Simulation summary

Calculations on C13H13BrN2O4 (space group P-1) with r2SCAN+rVV10 yield a closest H–O contact distance of 0.98 Å, a closest C–H contact distance of 1.08 Å, a closest O–N contact distance of 1.23 Å, a closest C–N contact distance of 1.29 Å, a d_NN(C–C) of 1.35 Å and a closest C–Br contact distance of 1.91 Å.
Calculations on Al₃Ta₂Zn (space group P6₃/mmc, #194) with r2SCAN yield a d_NN(Al–Al) of 2.48 Å, a closest Zn–Al contact distance of 2.52 Å and a closest Ta–Al contact distance of 2.92 Å.
With r2SCAN+rVV10, we obtain for yttrium monotelluride (space group P4/nmm, #129) a closest Y–Te contact distance of 3.07 Å.
Calculations on La₅Mg₂Y (space group I4/mmm, #139) with r2SCAN yield a d_NN(La–La) of 3.53 Å, a closest La–Mg contact distance of 3.53 Å and a closest La–Y contact distance of 3.53 Å.